DFT results

DFT-r2SCAN run on triclinic LiBaAs3P4 (space group P-1, triclinic) finished: magnetic moment per formula unit = 0.00 μB
DFT-r2SCAN run on DyInO3 (space group R-3) (remark: 4f moments left out) finished: magnetic moment per formula unit = 0.00 μB
GAM run on trigonal RaIrPtO6 (space group P-31c, trigonal) (remark: another spin order may be lower) finished: magnetic moment per formula unit = 2.92 μB
DFT-r2SCAN run on orthorhombic TaBeGa (space group Imma, orthorhombic) finished: magnetic moment per formula unit = 0.00 μB
DFT-PBEsol run on Ca9Nb7O24 (space group R-3) finished: magnetic moment per formula unit = 0.00 μB
r2SCAN+rVV10 run on monoclinic K2Nb3F9 (space group C2/m, monoclinic) finished: magnetic moment per formula unit = 0.00 μB
optB86b-vdW run on tetragonal CeB4 (space group P4/mbm, tetragonal) finished: magnetic moment per formula unit = 0.00 μB
DFT-r2SCAN run on Rb4CuO4 (space group P-1) finished: magnetic moment per formula unit = 0.00 μB
DFT-r2SCAN run on tetragonal NaTi3Ru2IrAlBi (space group I-4m2, tetragonal) finished: magnetic moment per formula unit = 0.00 μB
r2SCAN+rVV10 run on monoclinic CsTcCl6 (space group C2/c, monoclinic) (remark: the magnetic order is undecided) finished: magnetic moment per formula unit = 2.0 μB
r2SCAN+rVV10 run on cubic RbNa2Bi (space group Fm-3m, cubic) finished: magnetic moment per formula unit = 0.00 μB
DFT-r2SCAN run on triclinic Bi7Ta3O18 (space group P1, triclinic) finished: magnetic moment per formula unit = 0.00 μB